AgMg2GeSe4 (space group I-42m, tetragonal) was studied in r2SCAN+rVV10, where its resistivity times mean free path along worst axis equals 141 ×10⁻¹⁶ Ω m² and its spin polarisation of current equals -15 %.